Computed values

Q: What does r2SCAN give for CaMg$_2$Sn$_2$ (I4/mmm)?
A: The cell volume V is 269.2 Å³ and the number of atoms in the cell is 10.

Q: What does r2SCAN give for lithium scandium tetrafluoride (LiScF$_4$) (I4$_1$/a)?
A: The cell volume (Z = 4) is 248.2 Å³.

Q: What does LAK give for AgGaGe$_5$ (P4/mmm)?
A: The unit cell volume (Z = 1) is 144.3 Å³.

Q: What does r2SCAN give for LuCu$_4$Sc$_3$O$_4$Se$_4$ (P4mm)?
A: The unit cell volume is 240.6 Å³ and the number of formula units Z is 1.

Q: What does r2SCAN give for PbZnSTe (P4/mmm)?
A: The cell volume is 102.7 Å³, the number of formula units Z is 1 and the volume per atom is 25.68 Å³.

Q: What does r2SCAN give for WAl$_3$ (I4/mmm)?
A: The volume of the unit cell (8 atoms) is 119.2 Å³.

Q: What does r2SCAN give for Zn$_4$S$_3$Te (R3m)?
A: The cell volume (hexagonal axes) is 520.4 Å³ and the number of formula units Z is 3.

Task: estimate the PET-OMat-S (machine-learned potential) result for Co$_2$Ni$_2$Al$_3$ (R-3m).
Answer: volume of the unit cell (hexagonal axes) 260.1 Å³ and number of atoms in the cell 21